At the HSE06+BSE level, InPO4 in F-43m shows a binding energy of the lowest Q = 0 exciton of 1.680 eV and a RI at 589 nm (incl. excitons) of 1.527. In the lab, InPO4 (orthorhombic, Cmcm) shows a refractive index of 1.618 (middle principal value). At the HSE06+BSE level, La₂MoO₆ in I4̄2m (at 3 GPa) (remark: doubtful) shows a binding energy of the lowest Q = 0 exciton of 1.289 eV. According to HSE06+BSE, AsNO in Cc has a binding energy of the lowest Q = 0 exciton of 0.907 eV, an excitation energy of the lowest-lying bright excitonic state of 4.054 eV and a RI at 589 nm (incl. excitons) of 2.064. At the HSE06+BSE level, Sc2S2O6ClF in Pm shows a binding energy of the lowest Q = 0 exciton of 1.258 eV, an excitation energy of the lowest-lying bright excitonic state of 4.322 eV and a RI at 589 nm (incl. excitons) of 1.914. At the HSE06+BSE level, KHfF₅ in Immm shows a binding energy of the lowest Q = 0 exciton of 3.633 eV, an excitation energy of the lowest-lying bright excitonic state of 6.536 eV and a RI at 589 nm (incl. excitons) of 1.436. At the HSE06+BSE level, beta-beryllia ((100)-plane biaxial strain: +3%, cell clamped out of plane) shows a binding energy of the lowest Q = 0 exciton of 0.662 eV, an excitation energy of the lowest-lying bright excitonic state of 7.946 eV, a photon energy at which the absorption coefficient reaches 10 μm⁻¹ of 7.782 eV, a R(589 nm) of 7.636 %, a refractive index at 589 nm of 1.764 and a refractive index at 193 nm of 2.005. Experimentally, unstrained BeO (bromellite (wurtzite type), P63mc) has a refractive index of 1.719 (at 589 nm). Experimentally, unstrained BeO (wurtzite, P63mc) has an exciton binding energy of 175 meV, or 0.175 eV. According to HSE06+BSE, AgSeO₂F in P2₁/m (lattice fixed to that of NaSeO₂F) has a binding energy of the lowest Q = 0 exciton of 0.960 eV, an excitation energy of the lowest-lying bright excitonic state of 3.141 eV and a RI at 589 nm (incl. excitons) of 1.946. At the HSE06+BSE level, Kr (krypton) in Im3̄m (at 2 GPa) shows a binding energy of the lowest Q = 0 exciton of 1.248 eV, an excitation energy of the lowest-lying bright excitonic state of 7.577 eV and a RI at 589 nm (incl. excitons) of 1.618. When Kr (solid, Fm-3m) is measured, the exciton binding energy is 1.53 eV (depends on the exciton model applied). When Kr (solid, Fm-3m) at ambient pressure is measured, the refractive index is 1.346 (at 546.1 nm, solid at the triple point).